Calculated properties

Task: estimate the AM05 result for rock-salt CoO in Fm-3m.
Answer: volume of the conventional unit cell (Z = 4) 69.68 Å³ and volume per atom 8.710 Å³

Q: What does TPSSh give for cubic VTlF₃ in Pm-3m, #221?
A: The conventional cell volume is 73.61 Å³ and the number of atoms in the cell is 5.